Fe10O11 [P-1]; r2SCAN+U; unit cell volume: 438.5 Å³; number of atoms in the cell: 42
Ga2GeN4Sr [Cc]; r²SCAN; unit cell volume (160 atoms): 2077 Å³; volume per atom: 12.98 Å³
CsCl-type OsSi; PET-OMAD-S (machine-learned potential); unit cell volume: 25.27 Å³; number of formula units Z: 1
CoPdNi6Ge4Si4 [Cm]; GGA-PBE; unit cell volume: 424.8 Å³; number of atoms in the cell: 32
Cs2HSb [P4/nmm]; r2SCAN+rVV10; unit cell volume (Z = 2): 372.9 Å³
GaIn2Zr [I4/mmm]; HSE; unit cell volume: 164.8 Å³; number of formula units Z: 2
BiO2Y2 [I4/mmm]; r²SCAN; unit cell volume (Z = 2): 201.9 Å³; volume per atom: 20.19 Å³
Ti2GeO2 [I-4m2]; SevenNet-0+D3(BJ) (machine-learned potential) (remark: doubtful: it relaxed to a cell whose proportions differ from the given one's by over 8%); unit cell volume: 158.2 Å³; number of atoms in the cell: 10
AgAlCuNi [Pmmm]; r²SCAN; unit cell volume: 52.59 Å³; number of atoms in the cell: 4
GaIn2La3Rh2 [Amm2]; SevenNet-0 (machine-learned potential); unit cell volume (16 atoms): 407.5 Å³
CaMgS2 [P4/mmm]; DFT-LDA; unit cell volume (4 atoms): 77.99 Å³; volume per atom: 19.50 Å³
AlCo [Pnma]; PET-OMat-S (machine-learned potential); unit cell volume (Z = 4): 96.73 Å³